DFT results

At the DFT (r2SCAN) level, Cu4Ga3AlSe8 (P1) shows a Fröhlich α (electrons) of 0.155, a stabilisation energy of the electron polaron of 5.0 meV, an electron polaron mass of 0.11 mₑ, a valence-band Fröhlich constant of 0.333, a polaronic binding energy of a hole of 11 meV and a mean LO phonon frequency ωLO of 32 meV.